First-principles data

According to DFT (r2SCAN), HfGeO4 (I4_1/amd) has an unsigned quadrupole coupling constant (QCC) of Ge of 33.6 MHz, a highest-frequency Ge NQR line of 5.60 MHz, a principal component of the electric field gradient at the oxygen site of 8.15 ×10²¹ V/m², a η of the EFG at O of 0.51, an unsigned quadrupole coupling constant (QCC) of O of 5.05 MHz and a highest-frequency O NQR line of 1.45 MHz. At the r2SCAN+rVV10 level, C2/c BiVO4(010) on I4/mmm Ba2ZrS4(001) shows an interfacial work of separation of 0.965 J m⁻², a shortest interatomic distance across the interface of 2.74 angstrom and an interface dipole of 1.89 eV.